Within PET-OMat-S (machine-learned potential), Ta2NbIr intermetallic in P4/mmm is found to have a unit-cell volume of 68.46 Å³ and a number of atoms in the cell of 4.
Within DFT-r2SCAN, TlSbTe2 in R-3m is found to have a cell volume V (hexagonal axes) of 410.2 Å³, a number of atoms in the cell of 12 and a volume per atom of 34.18 Å³.
Within PET-OMat-S (machine-learned potential), Mn3FePt5Ni7 intermetallic in P2 is found to have a cell volume V (16 atoms) of 206.5 Å³ and a volume per atom of 12.91 Å³.
TiSiC2 in P-4m2 was studied in DFT-PBEsol, where its volume of the unit cell equals 46.53 Å³ and its number of atoms in the cell equals 4.
Na4TeO5 in P-1 was studied in DFT-PBE, where its unit cell volume equals 256.6 Å³ and its number of atoms in the cell equals 20.
Within PET-OMat-S+D3(BJ) (machine-learned potential), In3Ga3SbP5 in P31m is found to have a unit cell volume (12 atoms) of 289.3 Å³.
Within r2SCAN+rVV10, magnesium selenide (MgSe) in Pa-3 is found to have a volume of the conventional unit cell (Z = 8) of 384.5 Å³.
Within SevenNet-0 (machine-learned potential), NbIr2Cu3Al2 in P3m1 is found to have a cell volume (8 atoms) of 119.2 Å³.
Sn3GeSi2N8 in Pm was studied in DFT-PBE, where its volume of the conventional unit cell equals 196.6 Å³ and its number of formula units Z equals 1.
ordered Al0.75In0.25N in P-43m was studied in PET-OMat-S (machine-learned potential), where its cell volume V equals 94.76 Å³ and its number of atoms in the cell equals 8.
Within r2SCAN+rVV10, TlSbSe in Cm is found to have a unit cell volume of 385.3 Å³ and a number of formula units Z of 4.
TiSe2 in I41/amd was studied in MACE-MPA-0 (machine-learned potential), where its unit-cell volume equals 278.0 Å³ and its number of atoms in the cell equals 12.
the mercury molybdenum nitride Hg3MoN4 in Pmn21 was studied in DFT-PBEsol, where its volume of the unit cell (16 atoms) equals 248.8 Å³.
Within PET-OMAD-S (machine-learned potential), Na5AuO2Te in P4/mmm is found to have a unit cell volume of 192.0 Å³ and a number of formula units Z of 1.
Hf3Pb intermetallic in Pm-3n was studied in SOGGA, where its volume of the unit cell equals 171.0 Å³ and its number of atoms in the cell equals 8.
Within DFT-HSE06, KRb3Te2Br8I4 in Pm is found to have a volume of the unit cell of 730.5 Å³ and a number of atoms in the cell of 18.
Within PBE+U, Fe4O3F5 in Cmcm is found to have a cell volume of 560.2 Å³ and a number of formula units Z of 4.
In6Te2Se3S in Cm was studied in SevenNet-l3i5+D3(BJ) (machine-learned potential), where its conventional cell volume equals 646.2 Å³ and its number of atoms in the cell equals 24.
tetragonal tungstia in P4/ncc was studied in DFT-PBE, where its conventional cell volume (Z = 4) equals 227.3 Å³ and its volume per atom equals 14.21 Å³.
the niobium tungsten oxide Nb3WO6 in R3 was studied in DFT-PBEsol, where its volume of the conventional unit cell (hexagonal axes) equals 333.5 Å³, its number of formula units Z equals 3 and its volume per atom equals 11.12 Å³.
the gallium bismuth phosphide Ga2BiP in I-42d was studied in DFT-r2SCAN, where its unit cell volume equals 405.1 Å³ and its number of formula units Z equals 4.
the lead chromium fluoride PbCrF6 in R-3m was studied in DFT-PBEsol, where its volume of the unit cell (hexagonal axes, Z = 3) equals 304.6 Å³.
α-cristobalite germanium(IV) oxide in P41212 was studied in DFT-PBEsol, where its unit cell volume equals 178.3 Å³, its number of atoms in the cell equals 12 and its volume per atom equals 14.86 Å³.
Within DFT-r2SCAN, the aluminum oxide Al6O in R-3m is found to have a unit cell volume (hexagonal axes) of 901.3 Å³, a number of atoms in the cell of 42 and a volume per atom of 21.46 Å³.